Computed values

InAlTe2 (R3m); r2SCAN+rVV10; bulk modulus: 24 GPa
hexagonal Zr₅Ru₁₉P₁₂ (P6̄2m); r2SCAN; bulk modulus: 251 GPa
Y5PdAl4 (P4/mmm); r2SCAN; bulk modulus: 71 GPa
cubic TmBe₁₃ (Fm3̄c); r2SCAN; bulk modulus: 115 GPa